Simulation summary

Q: What does r2SCAN+rVV10 give for Ba2 Rb3 Se6 U1 (C2/m, No. 12)?
A: The E above hull is 0.0 meV atom⁻¹, the atomization energy per atom is 4.24 eV/atom, the ρ$_{calc}$ is 4.90 g/cm3 and the formation energy with SOC is -1.818 eV/atom.

Task: estimate the DFT (r2SCAN) result for InGa$_2$AlO$_6$ (C2/c).
Answer: E above hull 38 meV atom⁻¹, atomization energy per atom 5.17 eV/atom and ρ$_{calc}$ 5.69 g/cm3

Q: What does r2SCAN+U give for Cs$_2$TlCoF$_6$ (Immm)?
A: The E above hull is 21 meV atom⁻¹, the ρ$_{calc}$ is 5.55 g/cm3 and the formation energy with SOC is -2.515 eV/atom.

Q: What does DFT (r2SCAN) give for PbLuF$_5$ (C2/c)?
A: The E above hull is 12 meV atom⁻¹, the atomization energy per atom is 5.27 eV/atom, the ρ$_{calc}$ is 8.32 g/cm3 and the formation energy with SOC is -3.560 eV/atom.

Task: estimate the DFT (r2SCAN) result for Ta$_2$O$_5$ (Cmcm).
Answer: E above hull 79 meV atom⁻¹, atomization energy per atom 7.31 eV/atom, ρ$_{calc}$ 7.47 g/cm3 and formation energy with SOC -3.007 eV/atom
Experimentally, Ta2O5 (phase not stated) has a cohesive energy of 7.16 eV per atom (atomization enthalpy at 298 K, from measured heats, thermochemical cycle) and a formation enthalpy of -488.8 kcal/mol (298 K, combustion calorimetry). Experimentally, Ta2O5 (tetragonal (high)) has a density of 8.5 g/cm³.